[DFT-r2SCAN] Zr6CoGa2 (P-62m), neutral Co vacancy, Co-rich: unrelaxed formation energy E_f = 1.65 eV, change in total magnetic moment = 0.0 Bohr magnetons
[DFT-r2SCAN] α-GaAsO4: α_V/3 at 300 K = 9.0 10⁻⁶/K, mean α_L (300–1000 K) = 10.6 10⁻⁶/K, full-QHA average linear expansion coefficient α at 300 K = 9.3 10⁻⁶/K, average Gruneisen parameter at 300 K = 0.46, thermal pressure slope α_V·K_T at 300 K = 0.97 MPa/K, ZPE-induced relative change in equilibrium volume = 0.80 % of volume
[r²SCANh] ordered GaAs0.25P0.75 (P-43m, #215): heat of formation = -0.53 eV/atom
[r²SCAN+D3] zircon VGdO4: spin moment per Gd atom = 6.88 Bohr magnetons